Computed values

compound & space group & theory & remark & result \\
\hline
Ge3Sb4O12 & I-43d, No. 220 & DFT-r2SCAN & signs depend on the cell's orientation & piezoelectric modulus e14 -0.08 C/m² \\
AgAl5Se8 & P-42m, No. 111 & r²SCAN+rVV10 and r²SCAN & signs depend on the cell's orientation & piezoelectric modulus e14 -0.09 C/m²; piezoelectric modulus e36 -0.18 C/m² \\
MgFeV(P2O7)2 & P1, No. 1 & r²SCAN+U and HSE06 & signs depend on the cell's orientation & piezoelectric modulus e31 0.27 C/m²; piezoelectric modulus e32 0.13 C/m²; piezoelectric modulus e33 0.10 C/m²; piezoelectric modulus e34 -0.10 C/m²; piezoelectric modulus e35 0.09 C/m²; piezoelectric modulus e36 0.01 C/m² \\
Ba2BiAlTe5 & Cmc21 & r²SCAN+rVV10 and r²SCAN & signs depend on the cell's orientation & piezoelectric modulus e15 0.19 C/m²; piezoelectric modulus e24 0.07 C/m²; piezoelectric modulus e31 0.07 C/m²; piezoelectric modulus e32 0.61 C/m²; piezoelectric modulus e33 -0.23 C/m² \\
BiAsN & Cm, No. 8 & r²SCAN+rVV10 and r²SCAN & signs depend on the cell's orientation & piezoelectric modulus e31 0.01 C/m²; piezoelectric modulus e32 -0.01 C/m²; piezoelectric modulus e33 0.04 C/m²; piezoelectric modulus e35 -0.04 C/m² \\
Ta2Rh2GaSb & I-42d & DFT-r2SCAN & signs depend on the cell's orientation & piezoelectric modulus e14 0.31 C/m²; piezoelectric modulus e36 0.35 C/m² \\
AgZn3GaS5 & P1, No. 1 & DFT-r2SCAN & signs depend on the cell's orientation & piezoelectric modulus e31 0.01 C/m²; piezoelectric modulus e32 -0.01 C/m²; piezoelectric modulus e33 0.00 C/m²; piezoelectric modulus e34 0.00 C/m²; piezoelectric modulus e35 0.12 C/m²; piezoelectric modulus e36 0.00 C/m² \\
Sr3CrSbO7 & I4mm, No. 107 & r²SCAN+U and HSE06 & signs depend on the cell's orientation & piezoelectric modulus e15 -0.37 C/m²; piezoelectric modulus e31 -0.17 C/m²; piezoelectric modulus e33 -0.75 C/m² \\
MnTa3(PO4)6 & P1, No. 1 & r²SCAN+U and HSE06 & signs depend on the cell's orientation & piezoelectric modulus e21 0.22 C/m²; piezoelectric modulus e22 -0.15 C/m²; piezoelectric modulus e23 0.09 C/m²; piezoelectric modulus e24 0.28 C/m²; piezoelectric modulus e25 -0.06 C/m²; piezoelectric modulus e26 0.15 C/m² \\
KSr(BH4)3 & Pna21, No. 33 & DFT-r2SCAN & signs depend on the cell's orientation & piezoelectric modulus e15 -0.02 C/m²; piezoelectric modulus e24 0.04 C/m²; piezoelectric modulus e31 0.01 C/m²; piezoelectric modulus e32 0.08 C/m²; piezoelectric modulus e33 0.09 C/m² \\
Sn2SeS3 & Pm & r²SCAN+rVV10 and r²SCAN & signs depend on the cell's orientation & piezoelectric modulus e11 0.04 C/m²; piezoelectric modulus e12 0.00 C/m²; piezoelectric modulus e13 0.00 C/m²; piezoelectric modulus e15 0.00 C/m²; piezoelectric modulus e24 0.07 C/m²; piezoelectric modulus e26 0.03 C/m² \\